| compound | space group | case | method | remark | result |
|---|---|---|---|---|---|
| orthorhombic CuLa₂SbS₅ | Ima2 | - | PBEsol | - | lowest optical phonon at the zone centre (negative if imaginary) 30.10 cm⁻¹ |
| F4̄3m InAs (110)/I4̄2d AgGaSe₂ (101) junction | - | - | r2SCAN+rVV10 | - | work of separation 0.55 J/m²; shortest distance across 2.42 Å; interface dipole -0.45 eV |
| purple plague (Al₂Au) | - | Ag_Au, 1 out of 8 | r2SCAN | - | density of states within about 0.4 eV of the Fermi level 0.286 states/eV per atom |
| monoclinic CuAg₂CaF₆ | P2₁/c | - | r2SCAN+U | - | electrons per atom (filled shells, Ag 4d) 10; band centre from the valence band top (filled shells, Ag 4d) -0.70 eV; electrons per atom (filled shells, Cu 3d) 9.1; band centre from the valence band top (filled shells, Cu 3d) -3.50 eV; electrons per atom (filled shells, F 2p) 5.7; band centre from the valence band top (filled shells, F 2p) -3.65 eV |
| orthorhombic Mo₅Ta₃ | Cmmm | - | PBEsol | without LO-TO splitting | highest zone-center phonon 250 cm⁻¹ |
| Pnma Sb₂S₃ (100)/Pm3̄m PbTiO₃ (110) junction | - | - | r2SCAN+rVV10 | - | work of separation 0.719 J/m²; shortest distance across 1.95 Å; interface dipole 1.39 eV |
| trigonal K₃H₂Br | P3̄m1 | - | r2SCAN+rVV10 | - | field gradient Vzz (H) -0.019 ×10²¹ V/m²; field gradient's asymmetry (H) 0.00; quadrupole coupling size (H) 0.0013 MHz; highest NQR line (H) 0.001 MHz; field gradient Vzz (Br) 5.04 ×10²¹ V/m²; field gradient's asymmetry (Br) 0.00 |
| orthorhombic MnCr₂Mo₃B₄ | Amm2 | - | r2SCAN | - | nearest neighbours (B–B) 1.84 Å; nearest neighbours (Mn–B) 2.25 Å; nearest neighbours (Cr–B) 2.27 Å; nearest neighbours (Mo–B) 2.31 Å |
| bilayer with SnS on top of WTeS | - | - | HSE06 with r2SCAN's spin-orbit shift | - | calculated lower sheet's gap 1.65 eV; calculated upper sheet's gap 2.13 eV |
| hexagonal ordered VSe₁.₅Te₀.₅ | P6̄m2 | - | rev-vdW-DF2 | - | volume 21.2 Å³ per atom |
| β-TiAl₂O₅ | Cmcm | - | SevenNet-0 (machine-learned potential) | - | volume 10.5 Å³ per atom |
| tetragonal ZnAg₂SiTe₄ | I4̄ | - | HSE06 | - | calculated band gap 1.52 eV |